When Ba2BiGa11O20 (barium bismuth gallium oxide) in Cm is calculated with r²SCAN, the electron DOS effective mass is 0.77 mₑ, the effective DOS N_c (T = 300 K) is 1.7e+19 cm^-3, the splitting between the lowest and second-lowest conduction bands is 0.42 eV, the hole effective mass m_p* is 13 mₑ, the density-of-states mass m_d* for holes is 14 mₑ and the N_v at room temperature is 1.2e+21 cm^-3.

When the Zn_{i} defect in MgZnO2 (magnesium zinc oxide) in R-3m is calculated with r2SCAN with HSE06 band edges (remark: further charges may be stable), the no. of unpaired e⁻ (charge +2) is 0.00 and the no. of unpaired e⁻ (charge +1) is 1.

We ran r²SCAN on TiW2Co intermetallic in Imm2 and found that its volume is 14.7 Å^3/atom.

We ran MACE-MPA-0 (machine-learned potential) on CsCaSbCl6 in P312 (-0.5% biaxial strain parallel to (0001)) and found that its volume is 39.3 Å^3/atom.

When a-Sb30Si15Se55 is calculated with r2SCAN+rVV10 (remark: a learned potential made the glass), the harmonic vibrational heat capacity per unit mass at 100 K is 0.201 kJ/(kg K), the harmonic vibrational heat capacity per unit mass at 150 K is 0.237 kJ/(kg K), the harmonic vibrational heat capacity per unit mass at 200 K is 0.257 kJ/(kg K), the harmonic vibrational heat capacity per unit mass at 250 K is 0.269 kJ/(kg K), the harmonic vibrational heat capacity per unit mass at room temperature is 0.276 kJ/(kg K) and the harmonic vibrational heat capacity per unit mass at 400 K is 0.284 kJ/(kg K).

We ran r²SCAN on SrTiPt2Al intermetallic in I-4m2 and found that its absorption cross section per unit volume of a small sphere in water from 400 to 700 nm is 17 μm²/μm³ and its absorption cross section per unit volume of a small sphere in water from 700 to 1350 nm is 6.3 μm²/μm³.

We ran r²SCAN on Ca2Fe2P2N in C2/m and found that its principal component of the electric field gradient at the phosphorus site is 0.86 ×10²¹ V/m², its asymmetry parameter of the electric field gradient at P is 0.26, its principal component of the electric field gradient at the nitrogen site is -1.17 ×10²¹ V/m², its asymmetry parameter of the electric field gradient at N is 0.18, its N NQCC (absolute value) is 0.579 MHz and its highest N NQR frequency is 0.461 MHz.

We ran r²SCAN on layered perovskite NaYTiO4 in Pbcm and found that its mean net atomic charge of Na from Bader analysis is 0.89 e, its mean net atomic charge of Y from Bader analysis is 2.22 e, its mean net atomic charge of Ti from Bader analysis is 2.28 e and its mean net atomic charge of O from Bader analysis is -1.35 e.